Calculated properties

We ran DD-RSH-CAM on interstitial H in Mg2Mo3O8 (space group P63mc) and found that its E(+/0) - E_VBM is 1.95 eV, its E_CBM - E(+/0) is 1.69 eV, its E(0/−) - E_VBM is 3.34 eV and its E_CBM - E(0/−) is 0.30 eV.

We ran DD-RSH-CAM on a silicon-for-gallium substitution (Si_Ga) in chalcopyrite GaAgTe2 (remark: further charges may be stable) and found that its E(+/−) - E_VBM is 1.36 eV and its E_CBM - E(+/−) is 0.22 eV.